Calculated properties

We ran r²SCAN+rVV10 on RuIrBi<sub>6</sub> (C2/m) and found that its density of states at the Fermi energy is 0.89 per eV per atom.